According to r2SCAN+rVV10, monoclinic NaNiF4 (P21/c) has a ρ of 3.75 g/cc and an E_hull (compound itself excluded from the hull) of 5 meV atom⁻¹.
According to r2SCAN, cubic BaPtS (P213) has a ρ of 8.45 g/cc, an E_hull (compound itself excluded from the hull) of 358 meV atom⁻¹ and an E_coh of 4.80 eV/atom.
According to r2SCAN, monoclinic Pb2TeO5 (C2/c) has a ρ of 8.70 g/cc, an E_hull (compound itself excluded from the hull) of -29 meV atom⁻¹ and an E_coh of 4.02 eV/atom. Experiment gives it a density of 8.806 g/cm³ (ottoite, calculated from X-ray cell).
At the r2SCAN+rVV10 level, SrNb2WSe6 (P-62m) shows a ρ of 6.37 g/cc and an E_coh of 5.18 eV/atom.
According to PBE, orthorhombic Cs4NaInTe4 (I222) has a ρ of 4.01 g/cc, an E_hull (compound itself excluded from the hull) of -13 meV atom⁻¹ and an E_coh of 2.57 eV/atom.
At the r2SCAN level, rhombohedral Ca3NiMnO6 (R-3c) shows a ρ of 4.37 g/cc, an E_hull (compound itself excluded from the hull) of 1 meV atom⁻¹ and an E_coh of 5.42 eV/atom.
According to r2SCAN+D4, SiIF5 (Cm) has a ρ of 3.16 g/cc.
According to r2SCAN+rVV10, B2 KCl (Pm-3m) has a ρ of 2.38 g/cc, an E_hull (compound itself excluded from the hull) of 30 meV atom⁻¹ and an E_coh of 3.38 eV/atom. In the lab, KCl (Fm-3m) shows a density of 1.99 g/cm³ (300 K) and a cohesive energy of 154.6 kcal/mol.
According to r2SCAN, tetragonal Cm2Au2In (P4/mbm) has a ρ of 13.52 g/cc, an E_hull (compound itself excluded from the hull) of -7 meV atom⁻¹, an E_coh of 4.14 eV/atom and an electronic density of states at the Fermi level N(E_F) of 0.57 per eV per atom.
According to PBE, ThPtSb (P4/nmm) has a ρ of 11.77 g/cc, an E_hull (compound itself excluded from the hull) of 337 meV atom⁻¹, an E_coh of 5.65 eV/atom and an electronic density of states at the Fermi level N(E_F) of 0.63 per eV per atom.
At the r2SCAN+rVV10 level, SnAs2Te4 (R3m) shows a ρ of 6.31 g/cc, an E_hull (compound itself excluded from the hull) of 25 meV atom⁻¹, an E_coh of 2.86 eV/atom and an electronic density of states at the Fermi level N(E_F) of 0.04 per eV per atom.
According to r2SCAN, orthorhombic Ca2Pd4InGe (Pmn21) has a ρ of 7.28 g/cc, an E_hull (compound itself excluded from the hull) of 45 meV atom⁻¹, an E_coh of 4.07 eV/atom and an electronic density of states at the Fermi level N(E_F) of 0.44 per eV per atom.
According to r2SCAN+rVV10, Bi2CoO2F4 (Cmce) has a ρ of 8.19 g/cc, an E_hull (compound itself excluded from the hull) of 37 meV atom⁻¹ and an E_coh of 4.25 eV/atom.
At the r2SCAN+rVV10 level, rhombohedral K2Ge2O3 (R-3m) shows a ρ of 3.58 g/cc, an E_hull (compound itself excluded from the hull) of 60 meV atom⁻¹ and an E_coh of 4.28 eV/atom.
At the r2SCAN+rVV10 level, Ca2BC2N2(CN) (Cm) shows a ρ of 2.13 g/cc, an E_hull (compound itself excluded from the hull) of 562 meV atom⁻¹ and an E_coh of 5.73 eV/atom.
According to r2SCAN+rVV10, hexagonal Cs3Rb3Ta2Te10 (P-62m) has a ρ of 5.57 g/cc, an E_hull (compound itself excluded from the hull) of 36 meV atom⁻¹, an E_coh of 3.45 eV/atom and an electronic density of states at the Fermi level N(E_F) of 0.51 per eV per atom.
At the r2SCAN level, hexagonal BaTaS3 (P63/mmc) shows a ρ of 5.81 g/cc, an E_coh of 5.53 eV/atom and an electronic density of states at the Fermi level N(E_F) of 0.23 per eV per atom. Experiment gives it a density of 5.8 g/cm³ (hexagonal, BaVS3 type).
According to r2SCAN+U, Mn2Mo3O9F4 (P1) has a ρ of 4.15 g/cc and an E_hull (compound itself excluded from the hull) of 59 meV atom⁻¹.
According to r2SCAN, monoclinic Na2Ag5F8 (C2/m) has a ρ of 5.57 g/cc and an E_coh of 3.20 eV/atom.
At the r2SCAN level, orthorhombic Eu2BrClF2 (Pmma) shows a ρ of 6.18 g/cc, an E_hull (compound itself excluded from the hull) of 8 meV atom⁻¹ and an E_coh of 4.84 eV/atom.
At the r2SCAN level, cubic CaCu3Ir4O12 (Im-3) shows a ρ of 9.54 g/cc, an E_hull (compound itself excluded from the hull) of 57 meV atom⁻¹, an E_coh of 4.89 eV/atom and an electronic density of states at the Fermi level N(E_F) of 0.34 per eV per atom.
According to r2SCAN+rVV10, tetragonal LuZrSb (I4/mmm) has a ρ of 8.93 g/cc, an E_coh of 5.32 eV/atom and an electronic density of states at the Fermi level N(E_F) of 0.89 per eV per atom.
At the PBE level, tetragonal K2PtI6 (P4/mnc) shows a ρ of 4.74 g/cc, an E_hull (compound itself excluded from the hull) of -19 meV atom⁻¹ and an E_coh of 2.45 eV/atom. As measured, K2PtI6 (Fm-3m) has a density of 4.963 g/cm³ (298 K).
At the r2SCAN+U level, monoclinic Sr3Cr10O16 (P21/m) shows a ρ of 5.40 g/cc and an E_hull (compound itself excluded from the hull) of 139 meV atom⁻¹.